First-principles data

Within r2SCAN, Cr2RuRh (Cm) is found to have an energy above the convex hull of 100 meV per atom, a cohesive energy of the solid of 4.65 eV atom⁻¹, a total density of states (TDOS) at EF of 0.72 per eV per atom, a bare electronic specific heat coefficient γ of 6.80 mJ/(mol K²) and a calculated density of 9.47 g cm⁻³. Within r2SCAN+rVV10, Ag3SbBr8 (R-3m) is found to have an energy above the convex hull of 33 meV per atom, a cohesive energy of the solid of 2.44 eV atom⁻¹, a total density of states (TDOS) at EF of 0.84 per eV per atom, a bare electronic specific heat coefficient γ of 23.8 mJ/(mol K²), a calculated density of 5.36 g cm⁻³ and a SOC-corrected formation energy of -0.421 eV atom⁻¹. Ba2Zn2SbAsF2 (P4mm) was studied in r2SCAN, where its vibrational entropy at 50 K equals 43.2 J/(mol K), its vibrational entropy at 100 K equals 120.0 J/(mol K), its vibrational entropy at 200 K equals 234.4 J/(mol K), its vibrational entropy at 298 K equals 308.8 J/(mol K), its vibrational entropy at 600 K equals 444.8 J/(mol K) and its vibrational entropy at 1000 K equals 546.4 J/(mol K). Mg13TeS12 (C2/m) was studied in r2SCAN, harmonic, where its edge wavenumber ratio ν_high/ν_low for the first gap in the r2SCAN lattice vibration spectrum (1 in the absence of a gap) equals 1, its zero-point energy (ZPE) calculated with r2SCAN equals 40.3 meV per atom and its phonon entropy at 298 K calculated with r2SCAN equals 692 J/(mol K). Sr8CoIrAu2 (I4/mmm) was studied in PBEsol+DMFT, where its electronic specific heat coefficient equals 8.76 mJ/(mol K²). Within r2SCAN, SrPdZnGa (R3m) is found to have an energy above the convex hull of 51 meV per atom, a cohesive energy of the solid of 3.11 eV atom⁻¹, a total density of states (TDOS) at EF of 0.46 per eV per atom, a bare electronic specific heat coefficient γ of 4.28 mJ/(mol K²) and a calculated density of 6.00 g cm⁻³. Within r2SCAN, Sc3Co2Si3 (Cmcm) is found to have an isobaric heat capacity at 300 K of 180.8 J/(mol K), a gravimetric heat capacity (T = 300 K) of 0.537 kJ/(kg K) and an electronic specific heat Cel of 2.4 J/(mol K). ScAlRu2 (Fm-3m) was studied in LDA, where its average linear CTE at 300 K equals 8.677 ×10⁻⁶ K⁻¹, its Grüneisen parameter at 300 K equals 1.857, its heat capacity Cp at 300 K equals 95.16 J/(mol K) and its entropy S at T = 298.15 K equals 115.92 J/(mol K).